DFT results

PBEsol gives AgBiOTe [P4/nmm, #129] (under +0.75% shear between [001] and [110]) (remark: doubtful: the differences between the cells may be largely numerical noise or rounding; without LO-TO splitting) a highest zone-center phonon of 363 cm-1.
r²SCAN with HSE06 band edges gives Al on Ge's site in Ga2GeO5 [Cmcm] (remark: further charges may be stable) a unpaired electrons (charge +1) of 0.00, a unpaired electrons (charge 0) of 1 and a unpaired electrons (charge -1) of 0.00.
r2SCAN gives a (103)-oriented surface of La2MgO4 (lanthanum magnesium oxide) [I4/mmm, #139] (top layer half a plane of O, then O and La) an outer atoms move out from slab middle (O) of -0.03 Å.
HSE06 predicts that a (110)-oriented surface of CsRb2SiF7 [P4/mbm, #127] (top layer half a plane of Cs2F2, then Rb, from the bulk band edges) has a surface ionization energy of 6.85 eV.
r2SCAN gives Li3AmSb2 (lithium americium antimonide) [P-3m1, #164] (temp. 300 K) a median free path (heat carriers) of 54 nm, a median speed (heat carriers) of 1.9 km/s and a median lifetime (heat carriers) of 30 ps.
PET-MAD-S 1.6+D3(BJ) (machine-learned potential) gives a sheet of MoSeTe [Pnnm, #58] (3 ML) a cleavage energy of 0.51 J/m2.
r2SCAN gives intermetallic Ba12Zn5In [Immm, #71] a site moments (In) of 0.13 μB.
HSE06 predicts that bismuth bromide (BiBr3) [C2/m, #12] has a calculated band gap of 3.45 eV.
r2SCAN predicts that VMoP2 [Imm2] has a mean Bader basin volume (V) of 9.5 Å³, a mean Bader basin volume (Mo) of 13.8 Å³ and a mean Bader basin volume (P) of 16.0 Å³.
r2SCAN predicts that intermetallic ScMg2Pd5 [I4/mmm, #139] has an interband ε2 (0.5 eV) of 83, an interband ε2 (0.75 eV) of 45, an interband ε2 (1 eV) of 18, an interband ε2 (1.25 eV) of 18, an interband ε2 (1.5 eV) of 22 and an interband ε2 (2 eV) of 21.
r2SCAN predicts that intermetallic VCrRh [P4/nmm, #129] has an electrons per atom (filled shells, V 3d) of 3.8, a band centre from the Fermi level (filled shells, V 3d) of -2.51 eV, an electrons per atom (filled shells, Cr 3d) of 5.1, a band centre from the Fermi level (filled shells, Cr 3d) of -2.42 eV, an electrons per atom (filled shells, Rh 4d) of 8.2 and a band centre from the Fermi level (filled shells, Rh 4d) of -3.21 eV.
r²SCAN+SOC gives electrons in Tm2S3 [R-3c] a highest power factor over relaxation time (300 K) of 32 ×10¹⁰ W/(m K² s), a highest power factor over relaxation time (600 K) of 56 ×10¹⁰ W/(m K² s) and a highest power factor over relaxation time (900 K) of 70 ×10¹⁰ W/(m K² s).
HSE06+SOC predicts that electrons in BaTiV2O8 (barium titanium vanadium oxide) [C2/m, #12] has a Seebeck coefficient at 600 K (doping 1e+18 per cm³) of -628 μV/K, a Seebeck coefficient at 600 K (doping 1e+19 per cm³) of -430 μV/K, a Seebeck coefficient at 600 K (doping 1e+20 per cm³) of -236 μV/K and a Seebeck coefficient at 600 K (doping 1e+21 per cm³) of -65 μV/K.
r²SCAN and r²SCAN+rVV10 gives AgAl3As2Te2 [P-4m2, #115] (remark: signs depend on the cell's orientation) a Pockels coefficient (r51) of -1.28 pm/V and a Pockels coefficient (r13) of -1.24 pm/V.
r²SCAN+rVV10 predicts that C6H8BaN6O8 [P-1, #2] has a mean Bader charge (Ba) of 1.70 e, a mean Bader charge (C) of 1.97 e, a mean Bader charge (O) of -1.27 e, a mean Bader charge (N) of -1.34 e and a mean Bader charge (H) of 0.58 e.
HSE06 predicts that BaPbBi4Nb4O18 [Amm2, #38] has a density of 7.59 g/cm³ and an energy above competing phases of 5 meV/atom.
r²SCAN+U and HSE06 gives Sr4V4O11 (strontium vanadium oxide) [Pm, #6] an elastic constant (C44) of 78.6 GPa, an elastic constant (C55) of 73.0 GPa, an elastic constant (C66) of 88.8 GPa, an elastic constant (C15) of 11.2 GPa, an elastic constant (C25) of 12.0 GPa and an elastic constant (C35) of 10.2 GPa.
HSE06+SOC gives holes in lithium hexafluorozirconate (Li2ZrF6) [P-31m, #162] (remark: The holes are so heavy that they may hop rather than move in bands, which the calculation assumes) a highest power factor over relaxation time (300 K) of 24 ×10¹⁰ W/(m K² s), a highest power factor over relaxation time (600 K) of 28 ×10¹⁰ W/(m K² s) and a highest power factor over relaxation time (900 K) of 28 ×10¹⁰ W/(m K² s).
Measurements on CdSnP2 (I-42d) find a band gap of 1.17 eV (chalcopyrite, 298 K, direct), a band gap of 1.23 eV (77 K, direct, A transition, photoluminescence) and a density of 4.86 g/cm³ (chalcopyrite, from lattice constants). HSE06 predicts that chalcopyrite cadmium tin phosphide has a calculated least direct gap of 1.17 eV, a calculated band gap with spin-orbit coupling of 1.16 eV, a density of 4.77 g/cm³ and an energy above competing phases of -17 meV/atom.
r²SCAN+rVV10 with HSE06 band edges predicts that the monoclinic Bi2In4S9(100)/orthorhombic Na2S5(011) heterointerface has a valence offset (film less substrate) of -1.79 eV and a conduction offset (film less substrate) of -2.26 eV.
r2SCAN predicts that Sc8CO4N3 [R-3m, #166] has a colour CIELAB (L*) of 46, a colour CIELAB (a*) of 57, a colour CIELAB (b*) of 4 and a colour CIELAB (C*) of 57.
r2SCAN predicts that zirconium molybdate (ZrMo2O8) [C2/c, #15] has a rms displacement at 298 K (O, a) of 0.111 Å, a rms displacement at 298 K (O, b) of 0.109 Å and a rms displacement at 298 K (O, c) of 0.107 Å.
r²SCAN+SOC predicts that holes in NaCl·2H2O [P21/c, #14] (remark: The holes are so heavy that they may hop rather than move in bands, which the calculation assumes) has a highest power factor over relaxation time (300 K) of 4.2 ×10¹⁰ W/(m K² s), a highest power factor over relaxation time (600 K) of 4.4 ×10¹⁰ W/(m K² s) and a highest power factor over relaxation time (900 K) of 4.4 ×10¹⁰ W/(m K² s).
r2SCAN gives stannite-type copper zinc silicon selenide (remark: doubtful: it includes the strain energy of another functional's geometry) a formation energy of -0.49 eV/atom.